Computed values

We ran r2SCAN+rVV10 on americium monotelluride (AmTe) (space group Fm-3m, No. 225) and found that its volume of the unit cell (Z = 4) is 264.2 Å³.

When OS2SbY (space group P4/nmm, No. 129) is calculated with rVV10, the volume of the unit cell is 210.9 Å³ and the number of atoms in the cell is 10.

When copper(I) dicyanamide (CuC2N3) (space group Cmcm, No. 63) is calculated with rev-vdW-DF2 (remark: doubtful: it relaxed to a cell whose proportions differ from the given one's by over 8%), the volume of the unit cell is 317.1 Å³ and the number of formula units Z is 4.

When silver(I) dicyanamide (AgC2N3) (space group Pnma, No. 62) is calculated with PBEsol, the volume of the unit cell is 367.6 Å³ and the number of atoms in the cell is 24.

We ran PET-MAD-S 1.6 (machine-learned potential) on Se5SnSr4 (space group R-3m, No. 166) and found that its volume of the unit cell (hexagonal axes) is 908.9 Å³, its number of formula units Z is 3 and its volume per atom is 30.30 Å³.

When Sc2NbAlC2 (space group P63/mmc) is calculated with r2SCAN, the volume of the unit cell (12 atoms) is 179.4 Å³.

When In2MgO6Ti (space group Pmmn, No. 59) is calculated with r2SCAN+U, the volume of the unit cell is 238.2 Å³, the number of formula units Z is 2 and the volume per atom is 11.91 Å³.

We ran vdW-DF2 on silver sulfoiodide (Ag3SI) (space group R3, No. 146) and found that its volume of the unit cell (hexagonal axes, 15 atoms) is 397.2 Å³.

When SrGaNbO5 (space group C2/c) is calculated with PBEsol, the volume of the unit cell is 434.7 Å³ and the number of formula units Z is 4.

We ran PET-MAD-S 1.6+D3(BJ) (machine-learned potential) on BrCaPSr (space group R3m, No. 160) and found that its volume of the unit cell (hexagonal axes) is 346.7 Å³, its number of atoms in the cell is 12 and its volume per atom is 28.89 Å³.

When H11Mg2Rh4 (space group I4/mmm, No. 139) is calculated with r2SCAN, the volume of the unit cell (Z = 2) is 303.3 Å³.

When ordered Sn0.25Si0.75 (space group R-3m, No. 166) is calculated with GFN1-xTB (tight binding), the volume of the unit cell (hexagonal axes) is 579.1 Å³ and the number of atoms in the cell is 24.

We ran PBEsol on BLiS4Si (space group I-4, No. 82) and found that its volume of the unit cell (14 atoms) is 251.8 Å³.

When Lu2NiCoO6 (space group P21/c) is calculated with HSE06, the volume of the unit cell (20 atoms) is 206.4 Å³.

We ran LDA on rocksalt lithium bromide (space group Fm-3m, No. 225) and found that its volume of the unit cell is 149.7 Å³ and its number of atoms in the cell is 8.

We ran r2SCAN on Cs2Li2(O2)(OH)2 (space group Immm) and found that its volume of the unit cell is 350.6 Å³, its number of atoms in the cell is 20 and its volume per atom is 17.53 Å³.